Calculated properties

compound	symmetry	theory	density [g/cm^3]	energy relative to competing phases [meV per atom]	cohesive energy per atom [eV per atom]
CaLa(O2)2F	Cm, #8	r2SCAN	4.73	103	5.23